Calculated properties

Calculations on cubic AlNbO6Pb2 [Fm-3m] (under uniaxial strain of -1.2% in the [110] direction) with HSE06 yield a calculated direct gap E_g,dir of 3.702 eV, a directionally averaged hole effective mass (harmonic mean) of 0.415 m_e, an elastic strain energy of 1.547 meV atom⁻¹ and a longitudinal stress in uniaxial tension (+) or compression (−) of -3.226 GPa.
With sX-LDA, we obtain for zinc-blende BeS (+1% isotropic strain within the (110) plane) a calculated direct gap E_g,dir of 6.338 eV, an elastic strain energy of 1.951 meV atom⁻¹ and a half-trace of the in-plane stress tensor (compression negative) of 2.353 GPa.
Calculations on monoclinic Cd2Cl2P [C2/m] with HSE06 yield a calculated direct gap E_g,dir of 3.229 eV.
With PBEsol, we obtain for orthorhombic AsGa3P2 [Imm2] a calculated direct gap E_g,dir of 1.290 eV.
With HSE06, we obtain for tetragonal Li2MoTe4 [I-42m] a calculated direct gap E_g,dir of 1.072 eV.
With r²SCAN, we obtain for monoclinic Al3GaO4 [C2] (+2% equibiaxial strain in (001), other strain components zero) a calculated direct gap E_g,dir of 3.047 eV.
Calculations on rhombohedral In6O12W [R-3] (+1.5% equibiaxial strain in (11-20), other strain components zero) with CAM-B3LYP yield a calculated direct gap E_g,dir of 6.611 eV.
With HSE06, we obtain for cubic GeTe [Fm-3m] a calculated direct gap E_g,dir of 0.480 eV.